Computed values

r2SCAN run on CuRh2O4 [I41/amd] finished: 11 component of the elastic stiffness tensor in Voigt notation = 312 GPa, 12 component of the elastic stiffness tensor in Voigt notation = 167 GPa, 13 component of the elastic stiffness tensor in Voigt notation = 144 GPa, 33 component of the elastic stiffness tensor in Voigt notation = 168 GPa, 44 component of the elastic stiffness tensor in Voigt notation = 38.3 GPa, 66 component of the elastic stiffness tensor in Voigt notation = 55.4 GPa
r2SCAN+rVV10 run on triclinic CuC6H8O4·2H2O [P-1] finished: 24 component of the elastic stiffness tensor in Voigt notation = -3.0 GPa, 25 component of the elastic stiffness tensor in Voigt notation = 8.3 GPa, 26 component of the elastic stiffness tensor in Voigt notation = -10.3 GPa, 34 component of the elastic stiffness tensor in Voigt notation = -38.9 GPa, 35 component of the elastic stiffness tensor in Voigt notation = 38.2 GPa, 36 component of the elastic stiffness tensor in Voigt notation = -19.3 GPa
r2SCAN run on monoclinic RbScCr2O8 [C2/m] finished: 44 component of the elastic stiffness tensor in Voigt notation = 15.4 GPa, 55 component of the elastic stiffness tensor in Voigt notation = 8.9 GPa, 66 component of the elastic stiffness tensor in Voigt notation = 19.0 GPa, 15 component of the elastic stiffness tensor in Voigt notation = -7.0 GPa, 25 component of the elastic stiffness tensor in Voigt notation = -3.5 GPa, 35 component of the elastic stiffness tensor in Voigt notation = -1.0 GPa
r2SCAN+rVV10 run on CoSbSe3 [Pnma] finished: 44 component of the elastic stiffness tensor in Voigt notation = 24.6 GPa, 55 component of the elastic stiffness tensor in Voigt notation = 31.8 GPa, 66 component of the elastic stiffness tensor in Voigt notation = 52.1 GPa
r2SCAN run on rhombohedral NiPd3As8 [R-3] finished: 11 component of the elastic stiffness tensor in Voigt notation = 205 GPa, 12 component of the elastic stiffness tensor in Voigt notation = 78.6 GPa, 13 component of the elastic stiffness tensor in Voigt notation = 88.0 GPa, 33 component of the elastic stiffness tensor in Voigt notation = 187 GPa, 44 component of the elastic stiffness tensor in Voigt notation = 82.4 GPa, 14 component of the elastic stiffness tensor in Voigt notation = 23.1 GPa
r2SCAN+rVV10 run on orthorhombic ZnBeTe2 [Pmc2_1] finished: 44 component of the elastic stiffness tensor in Voigt notation = 26.7 GPa, 55 component of the elastic stiffness tensor in Voigt notation = 26.4 GPa, 66 component of the elastic stiffness tensor in Voigt notation = 31.4 GPa
r2SCAN run on monoclinic Sr2Rh2Ga [C2/c] finished: 44 component of the elastic stiffness tensor in Voigt notation = 28.9 GPa, 55 component of the elastic stiffness tensor in Voigt notation = 33.4 GPa, 66 component of the elastic stiffness tensor in Voigt notation = 28.0 GPa, 15 component of the elastic stiffness tensor in Voigt notation = -11.5 GPa, 25 component of the elastic stiffness tensor in Voigt notation = 1.2 GPa, 35 component of the elastic stiffness tensor in Voigt notation = -1.9 GPa
r2SCAN+U run on CuFe2(AsO4)2(OH)2 [P-1] finished: 44 component of the elastic stiffness tensor in Voigt notation = 43.1 GPa, 55 component of the elastic stiffness tensor in Voigt notation = 45.1 GPa, 66 component of the elastic stiffness tensor in Voigt notation = 52.3 GPa, 14 component of the elastic stiffness tensor in Voigt notation = -2.1 GPa, 15 component of the elastic stiffness tensor in Voigt notation = -23.0 GPa, 16 component of the elastic stiffness tensor in Voigt notation = 26.9 GPa